DFT results

Crystal & Space group & Functional & Result \\
\hline
Al$_{2}$CeO$_{6}$Yb & Imm2, No. 44 & r²SCAN+U & cell volume V (20 atoms) 207.0 Å³ \\
Ba$_{2}$BiHg$_{2}$K$_{2}$Sb & P$\bar{4}$m2, No. 115 & SevenNet-l3i5 (machine-learned potential) & unit cell volume 309.6 Å³; number of formula units Z 1; volume per atom 38.69 Å³ \\
Ag$_{2}$Cu$_{7}$ & I4/mmm, No. 139 & SevenNet-0 (machine-learned potential) & unit cell volume 238.4 Å³; number of atoms in the cell 18 \\
NiOZr$_{3}$ & Cmcm, No. 63 & PET-MAD-S 1.6 (machine-learned potential) & unit cell volume (Z = 4) 322.6 Å³ \\
Co$_{2}$In$_{3}$ & P$\bar{3}$m1, No. 164 & PET-OMat-S (machine-learned potential) & conventional cell volume (5 atoms) 89.70 Å³; volume per atom 17.94 Å³ \\
BiCl$_{3}$ & Cmcm, No. 63 & r²SCAN+rVV10 & unit cell volume (16 atoms) 400.0 Å³ \\
Cu$_{3}$RhSc$_{2}$Si$_{4}$ & C222, No. 21 & PBEsol & conventional cell volume 290.7 Å³; number of atoms in the cell 20 \\
NaAuBr2 & R-3m & PBEsol & unit cell volume (hexagonal axes, Z = 3) 292.3 Å³ \\
Nb & - & EAM (force field) & cell volume 36.20 Å³; number of atoms in the cell 2 \\
S$_{3}$SeZn$_{4}$ & P$\bar{4}$3m, No. 215 & PBEsol+D3(BJ) & volume of the unit cell 159.3 Å³; number of formula units Z 1; volume per atom 19.92 Å³ \\
HfN$_{3}$TiZr & Fmm2, No. 42 & PBEsol & conventional cell volume (Z = 4) 262.7 Å³ \\
CoPt3Si8 & Pm-3m & LDA & unit-cell volume 176.6 Å³; number of formula units Z 1 \\